First-principles data

| crystal | space group | method | electronic specific heat coefficient Cel/T [mJ/(mol K²)] |
|---|---|---|---|
| Ba₃RuSb₂O₆ | P-3m1 | PBEsol+DMFT | 6.82 |